First-principles data

Task: estimate the r2SCAN+rVV10 result for MoSnHfTe6 (No. 2) (remark: the magnetic order is undecided).
Answer: net magnetic moment 0.02 μB per atom

Q: What does r2SCAN+U+rVV10 give for PdMnBr6 (No. 12)?
A: The net magnetic moment is 0.00 μB per atom.